Q: What does r2SCAN with HSE06 band edges give for a Bi vacancy (V_Bi) in BiGaTeO6 (P312) (growth conditions giving the lowest defect formation energy)?
A: The defect formation energy at mid-gap is 2.92 eV.